Calculated properties

AuHf [No. 129] / r2SCAN / principal component of the electric field gradient at the hafnium site 11.7 ×10²¹ V/m² / quadrupole asymmetry parameter for hafnium 0.00 / modulus of the hafnium nuclear quadrupole coupling e²Qq/h 953 MHz / highest nuclear quadrupole resonance frequency of hafnium 204 MHz